Crystal & Symmetry & Theory & Remark & Result \\
\hline
Ni7Ru & No. 187 & r2SCAN & - & conventional cell volume 88.49 Å³; number of atoms in the cell 8 \\
HgSnS & No. 11 & r2SCAN+rVV10 & - & conventional cell volume (Z = 2) 164.2 Å³ \\
La2AuZnSi2 & No. 187 & r2SCAN & - & volume of the unit cell 139.0 Å³; number of formula units Z 1 \\
FrBe2BO3F2 & No. 155 & r2SCAN & - & conventional cell volume (hexagonal axes) 380.2 Å³; number of formula units Z 3 \\
gamma-TiAl & P4/mmm & r2SCAN & - & unit cell volume 32.11 Å³; number of formula units Z 1 \\
TaCu3Zn2 & No. 123 & r2SCAN & - & unit cell volume (6 atoms) 79.24 Å³; volume per atom 13.21 Å³ \\
Nd2Co2Al & Immm & PBEsol & doubtful & volume of the unit cell 180.2 Å³; number of formula units Z 2 \\
HfPdCuGa & F-43m & r2SCAN & - & unit cell volume 246.7 Å³; number of atoms in the cell 16 \\
AgCuReCl6 & No. 4 & r2SCAN+rVV10 & - & unit cell volume 400.1 Å³; number of atoms in the cell 18; volume per atom 22.23 Å³ \\
Mg5N2TeCl2 & I4/mmm & r2SCAN+rVV10 & - & volume of the conventional unit cell 350.8 Å³; number of formula units Z 2 \\
Hf3MoGa2 & P2/m & r2SCAN & - & volume of the unit cell (6 atoms) 108.6 Å³ \\
CsAlOTe & No. 63 & r2SCAN+rVV10 & - & conventional cell volume 485.0 Å³; number of formula units Z 4 \\
Yb(SeO3)Cl & Pnma & r2SCAN & - & cell volume V 430.3 Å³; number of atoms in the cell 24; volume per atom 17.93 Å³ \\
wurtzite HgTe & No. 186 & MACE-MPA-0 (machine-learned potential) & - & cell volume (4 atoms) 148.3 Å³ \\
RbBiS2 & No. 160 & r2SCAN & - & unit-cell volume (hexagonal axes) 347.7 Å³; number of formula units Z 3 \\
Rb2WO4 & P-3m1 & PBE & - & conventional cell volume (Z = 2) 316.1 Å³ \\